Calculated properties

formula  symmetry  functional  result
PdEuSb  Pnma  DFT-r2SCAN  elastic stiffness C11 104 GPa; elastic stiffness C12 41.9 GPa; elastic stiffness C13 50.6 GPa; elastic stiffness C22 140 GPa; elastic stiffness C23 68.9 GPa; elastic stiffness C33 125 GPa
Zn3NiHf2  Pmm2  DFT-r2SCAN  elastic stiffness C11 157 GPa; elastic stiffness C12 89.5 GPa; elastic stiffness C13 91.1 GPa; elastic stiffness C22 237 GPa; elastic stiffness C23 85.5 GPa; elastic stiffness C33 241 GPa
La3FeAlS7  P63  r²SCAN and HSE06  elastic stiffness C11 100 GPa; elastic stiffness C12 47.6 GPa; elastic stiffness C13 48.4 GPa; elastic stiffness C33 65.7 GPa; elastic stiffness C44 32.8 GPa
CuPdLa2Ge2  P-6m2  DFT-r2SCAN  elastic stiffness C11 155 GPa; elastic stiffness C12 81.4 GPa; elastic stiffness C13 50.7 GPa; elastic stiffness C33 120 GPa; elastic stiffness C44 37.9 GPa
VHf2Sr3O9  C2/m  r²SCAN+U  elastic stiffness C11 314 GPa; elastic stiffness C12 95.3 GPa; elastic stiffness C13 115 GPa; elastic stiffness C22 302 GPa; elastic stiffness C23 106 GPa; elastic stiffness C33 299 GPa
Pd2Sr3Sb4  C2/m  r²SCAN+rVV10  elastic stiffness C11 79.4 GPa; elastic stiffness C12 39.2 GPa; elastic stiffness C13 38.0 GPa; elastic stiffness C22 131 GPa; elastic stiffness C23 42.3 GPa; elastic stiffness C33 87.8 GPa
YSiF7  P21  DFT-r2SCAN  elastic stiffness C11 140 GPa; elastic stiffness C12 71.4 GPa; elastic stiffness C13 56.4 GPa; elastic stiffness C22 89.3 GPa; elastic stiffness C23 24.6 GPa; elastic stiffness C33 178 GPa
SrCu2Si  Pmmn  DFT-r2SCAN  elastic stiffness C11 165 GPa; elastic stiffness C12 40.5 GPa; elastic stiffness C13 33.1 GPa; elastic stiffness C22 83.3 GPa; elastic stiffness C23 50.9 GPa; elastic stiffness C33 105 GPa
LaPSe4  P2_1/m  r²SCAN+rVV10  elastic stiffness C46 2.5 GPa
CaMgO2 (calcium magnesium oxide)  Pmmn  DFT-r2SCAN  elastic stiffness C11 273 GPa; elastic stiffness C12 68.4 GPa; elastic stiffness C13 63.9 GPa; elastic stiffness C22 244 GPa; elastic stiffness C23 77.2 GPa; elastic stiffness C33 285 GPa
BaCu2As2O8  P2_1/c  DFT-r2SCAN  elastic stiffness C11 114 GPa; elastic stiffness C12 62.3 GPa; elastic stiffness C13 54.3 GPa; elastic stiffness C22 65.2 GPa; elastic stiffness C23 33.5 GPa; elastic stiffness C33 116 GPa
CsSnBi  P63mc  r²SCAN+rVV10  elastic stiffness C11 37.1 GPa; elastic stiffness C12 17.6 GPa; elastic stiffness C13 14.2 GPa; elastic stiffness C33 36.5 GPa; elastic stiffness C44 15.6 GPa
SrSiN2  P2_1/c  DFT-r2SCAN  elastic stiffness C46 -0.9 GPa
La6C2NSe3  C2/m  DFT-r2SCAN  elastic stiffness C44 59.3 GPa; elastic stiffness C55 59.1 GPa; elastic stiffness C66 39.8 GPa; elastic stiffness C15 -12.7 GPa; elastic stiffness C25 12.8 GPa; elastic stiffness C35 0.1 GPa
AuHf3N  Pm-3m  DFT-r2SCAN  elastic stiffness C11 353 GPa; elastic stiffness C12 103 GPa; elastic stiffness C44 76.3 GPa
Y2MnGe2  C2/m  DFT-r2SCAN  elastic stiffness C11 137 GPa; elastic stiffness C12 54.1 GPa; elastic stiffness C13 37.2 GPa; elastic stiffness C22 172 GPa; elastic stiffness C23 42.8 GPa; elastic stiffness C33 177 GPa
C18H16N2  P-1  r²SCAN+rVV10  elastic stiffness C44 13.7 GPa; elastic stiffness C55 17.0 GPa; elastic stiffness C66 7.5 GPa; elastic stiffness C14 5.8 GPa; elastic stiffness C15 -9.3 GPa; elastic stiffness C16 -3.4 GPa
Sc2LaTe4  Cmcm  r²SCAN+rVV10  elastic stiffness C11 97.5 GPa; elastic stiffness C12 45.1 GPa; elastic stiffness C13 36.3 GPa; elastic stiffness C22 79.1 GPa; elastic stiffness C23 39.8 GPa; elastic stiffness C33 88.1 GPa
orthorhombic Pt3Si  -  DFT-r2SCAN  elastic stiffness C11 282 GPa; elastic stiffness C12 201 GPa; elastic stiffness C13 182 GPa; elastic stiffness C22 316 GPa; elastic stiffness C23 200 GPa; elastic stiffness C33 247 GPa
VRbOF3  Pbam  r²SCAN+U  elastic stiffness C44 17.0 GPa; elastic stiffness C55 19.8 GPa; elastic stiffness C66 16.8 GPa
o-yttrium manganite  -  r²SCAN+U  elastic stiffness C11 231 GPa; elastic stiffness C12 151 GPa; elastic stiffness C13 107 GPa; elastic stiffness C22 294 GPa; elastic stiffness C23 126 GPa; elastic stiffness C33 272 GPa
Y13Lu3O24  P1  DFT-r2SCAN  elastic stiffness C44 69.8 GPa; elastic stiffness C55 63.4 GPa; elastic stiffness C66 63.7 GPa; elastic stiffness C14 -0.1 GPa; elastic stiffness C15 -0.2 GPa; elastic stiffness C16 -0.5 GPa
K2(H6TeO6)(SeO4) (potassium selenate tellurate)  C2/c  DFT-r2SCAN  elastic stiffness C46 5.8 GPa
CuSrBaO3  C2/m  DFT-r2SCAN  elastic stiffness C46 3.2 GPa